{"formula": "orthorhombic Ga5Pt3Ba", "sg": "Cmcm", "xc": "r²SCAN, harmonic", "lowest optical phonon at Γ (negative if imaginary) by r2SCAN [cm⁻¹]": 24, "highest phonon at Γ without the LO shift by r2SCAN [cm⁻¹]": 265, "lowest phonon among the waves that double the cell (negative if imaginary) by r2SCAN [cm⁻¹]": -34, "most imaginary phonon (negative, or 0 if there is none) by r2SCAN [cm⁻¹]": -34, "top of the phonon spectrum by r2SCAN [cm⁻¹]": 277}